Task: estimate the r2SCAN result for Pt₂MnTi [P4/mmm].
Answer: elastic constant C11 277 GPa, elastic constant C12 156 GPa, elastic constant C13 139 GPa, elastic constant C33 331 GPa, elastic constant C44 101 GPa and elastic constant C66 96.0 GPa

Task: estimate the r2SCAN+rVV10 result for MnC₆N₂H₄Br₂ [P2₁].
Answer: elastic constant C44 17.1 GPa, elastic constant C55 3.0 GPa, elastic constant C66 3.8 GPa, elastic constant C15 0.2 GPa, elastic constant C25 -0.5 GPa and elastic constant C35 -0.9 GPa

Q: What does r2SCAN+rVV10 give for TlLiCl₄ [C2/m]?
A: The elastic constant C44 is 13.8 GPa, the elastic constant C55 is 12.0 GPa, the elastic constant C66 is 7.2 GPa, the elastic constant C15 is -2.6 GPa, the elastic constant C25 is -1.5 GPa and the elastic constant C35 is -8.8 GPa.

Task: estimate the r2SCAN+U+rVV10 result for TiAl₂Cl₈ [C2/c].
Answer: elastic constant C46 -2.6 GPa

Task: estimate the r2SCAN result for MoW₄V₃ [P4/mmm].
Answer: elastic constant C11 442 GPa, elastic constant C12 186 GPa, elastic constant C13 180 GPa, elastic constant C33 457 GPa, elastic constant C44 71.9 GPa and elastic constant C66 72.3 GPa

Q: What does r2SCAN give for YGe3 [Cmcm]?
A: The elastic constant C44 is 58.3 GPa, the elastic constant C55 is 72.5 GPa and the elastic constant C66 is 54.8 GPa.

Task: estimate the r2SCAN result for AuRhZr₂ [Amm2].
Answer: elastic constant C44 18.6 GPa, elastic constant C55 74.2 GPa and elastic constant C66 80.5 GPa

Q: What does r2SCAN+rVV10 and r2SCAN give for CuC₆N₂H₄SCl [Ima2]?
A: The elastic constant C11 is 110 GPa, the elastic constant C12 is 10.8 GPa, the elastic constant C13 is 10.7 GPa, the elastic constant C22 is 26.3 GPa, the elastic constant C23 is 12.3 GPa and the elastic constant C33 is 28.2 GPa.

Q: What does r2SCAN+rVV10 give for C₈H₉IO₂ [Cmc2₁]?
A: The elastic constant C44 is 9.0 GPa, the elastic constant C55 is 5.7 GPa and the elastic constant C66 is 2.0 GPa.

Task: estimate the r2SCAN result for Nb₄Li₂O₁₁ [C2/c].
Answer: elastic constant C11 170 GPa, elastic constant C12 160 GPa, elastic constant C13 87.0 GPa, elastic constant C22 281 GPa, elastic constant C23 81.1 GPa and elastic constant C33 271 GPa

Q: What does r2SCAN give for double perovskite RuLa₂LiO₆?
A: The elastic constant C44 is 76.5 GPa, the elastic constant C55 is 69.9 GPa, the elastic constant C66 is 60.2 GPa, the elastic constant C15 is 4.8 GPa, the elastic constant C25 is -2.6 GPa and the elastic constant C35 is -1.9 GPa.

Task: estimate the r2SCAN+rVV10 result for O₂SbCl₂F₆ [P1̄].
Answer: elastic constant C24 -4.3 GPa, elastic constant C25 -0.2 GPa, elastic constant C26 -0.9 GPa, elastic constant C34 2.9 GPa, elastic constant C35 -2.6 GPa and elastic constant C36 -0.7 GPa

Q: What does r2SCAN give for Ag2HfAs2O6 [C2/m]?
A: The elastic constant C11 is 54.3 GPa, the elastic constant C12 is 33.3 GPa, the elastic constant C13 is 14.8 GPa, the elastic constant C22 is 154 GPa, the elastic constant C23 is 64.1 GPa and the elastic constant C33 is 154 GPa.

Q: What does r2SCAN+rVV10 give for (H₃O)Cl·H₂O [P2₁/c]?
A: The elastic constant C44 is 10.2 GPa, the elastic constant C55 is 9.8 GPa, the elastic constant C66 is 10.3 GPa, the elastic constant C15 is 0.0 GPa, the elastic constant C25 is 0.7 GPa and the elastic constant C35 is -3.4 GPa.

Task: estimate the r2SCAN result for SnPdNiMg [F4̄3m].
Answer: elastic constant C11 153 GPa, elastic constant C12 114 GPa and elastic constant C44 71.3 GPa

Q: What does r2SCAN give for Cu₃Pt₂La [Cmmm]?
A: The elastic constant C11 is 256 GPa, the elastic constant C12 is 101 GPa, the elastic constant C13 is 101 GPa, the elastic constant C22 is 233 GPa, the elastic constant C23 is 97.9 GPa and the elastic constant C33 is 263 GPa.

Task: estimate the r2SCAN+U result for Zn₃Fe₃As₄O₁₆ [P2₁/c].
Answer: elastic constant C44 25.4 GPa, elastic constant C55 36.3 GPa, elastic constant C66 25.7 GPa, elastic constant C15 5.1 GPa, elastic constant C25 -7.5 GPa and elastic constant C35 -8.1 GPa

Q: What does r2SCAN+U+rVV10 give for MoSeCl₃ [C2/c]?
A: The elastic constant C11 is 35.7 GPa, the elastic constant C12 is 7.0 GPa, the elastic constant C13 is 18.0 GPa, the elastic constant C22 is 31.7 GPa, the elastic constant C23 is 5.8 GPa and the elastic constant C33 is 38.8 GPa.

Task: estimate the r2SCAN result for Ta4GaC2S [P-6m2].
Answer: elastic constant C11 340 GPa, elastic constant C12 92.6 GPa, elastic constant C13 177 GPa, elastic constant C33 317 GPa and elastic constant C44 145 GPa

Q: What does r2SCAN give for Nb3W3Mo2 [Immm]?
A: The elastic constant C11 is 382 GPa, the elastic constant C12 is 218 GPa, the elastic constant C13 is 162 GPa, the elastic constant C22 is 378 GPa, the elastic constant C23 is 163 GPa and the elastic constant C33 is 434 GPa.

Q: What does r2SCAN give for Ag₄IrMg₅ [P4/mmm]?
A: The elastic constant C11 is 117 GPa, the elastic constant C12 is 65.5 GPa, the elastic constant C13 is 72.8 GPa, the elastic constant C33 is 83.7 GPa, the elastic constant C44 is 60.9 GPa and the elastic constant C66 is 60.2 GPa.

Task: estimate the r2SCAN+rVV10 result for Sc₅BiTe₄ [Immm].
Answer: elastic constant C44 20.0 GPa, elastic constant C55 74.1 GPa and elastic constant C66 20.2 GPa

Q: What does r2SCAN+rVV10 give for C₁₈H₂₀Cd₂N₁₀O₁₂ [P1̄]?
A: The elastic constant C11 is 56.1 GPa, the elastic constant C12 is 30.1 GPa, the elastic constant C13 is 28.4 GPa, the elastic constant C22 is 55.1 GPa, the elastic constant C23 is 22.1 GPa and the elastic constant C33 is 37.6 GPa.

Task: estimate the r2SCAN result for IrNi₃ [Pmmn].
Answer: elastic constant C11 404 GPa, elastic constant C12 156 GPa, elastic constant C13 170 GPa, elastic constant C22 390 GPa, elastic constant C23 191 GPa and elastic constant C33 392 GPa

Task: estimate the r2SCAN result for Er₂SiO₄Se [Pbcm].
Answer: elastic constant C44 65.1 GPa, elastic constant C55 57.0 GPa and elastic constant C66 76.8 GPa

Task: estimate the r2SCAN result for In₆LaCa₅ [Cmmm].
Answer: elastic constant C11 83.6 GPa, elastic constant C12 4.6 GPa, elastic constant C13 32.1 GPa, elastic constant C22 82.8 GPa, elastic constant C23 34.5 GPa and elastic constant C33 54.2 GPa

Q: What does r2SCAN+rVV10 give for WTlCsS₄ [P2₁/m]?
A: The elastic constant C11 is 37.8 GPa, the elastic constant C12 is 9.0 GPa, the elastic constant C13 is 11.9 GPa, the elastic constant C22 is 42.7 GPa, the elastic constant C23 is 9.5 GPa and the elastic constant C33 is 36.1 GPa.

Task: estimate the r2SCAN+U+rVV10 result for Sn₂NiF₆ [P3̄].
Answer: elastic constant C15 -0.1 GPa

Task: estimate the r2SCAN result for PtZnBi₂O₆ [P2₁/c].
Answer: elastic constant C11 190 GPa, elastic constant C12 77.2 GPa, elastic constant C13 71.6 GPa, elastic constant C22 153 GPa, elastic constant C23 98.4 GPa and elastic constant C33 157 GPa

Task: estimate the r2SCAN+U and HSE06 result for MnLiBO₃ [P6̄].
Answer: elastic constant C11 207 GPa, elastic constant C12 77.0 GPa, elastic constant C13 56.5 GPa, elastic constant C33 152 GPa and elastic constant C44 11.4 GPa

Task: estimate the r2SCAN result for Pt₂Zr₂Sc [P4/mbm].
Answer: elastic constant C11 192 GPa, elastic constant C12 139 GPa, elastic constant C13 120 GPa, elastic constant C33 203 GPa, elastic constant C44 49.9 GPa and elastic constant C66 57.9 GPa

Task: estimate the r2SCAN+U result for BaNi3(P2O7)2 [P21/c].
Answer: elastic constant C11 160 GPa, elastic constant C12 57.5 GPa, elastic constant C13 73.3 GPa, elastic constant C22 146 GPa, elastic constant C23 58.9 GPa and elastic constant C33 211 GPa